Calculated properties

Q: What does r2SCAN give for Ti3CO2 (Fddd)?
A: The DOS at EF is 0.40 per eV per atom.

Q: What does r2SCAN give for CaRuF6 (R-3)?
A: The Vzz(Ca) is -1.14 ×10²¹ V/m², the Ca-site field-gradient asymmetry parameter is 0.11, the absolute value of the nuclear quadrupole coupling constant of calcium is 1.12 MHz, the highest Ca NQR frequency is 0.240 MHz, the Vzz(Ru) is 25.0 ×10²¹ V/m² and the Ru-site field-gradient asymmetry parameter is 0.05.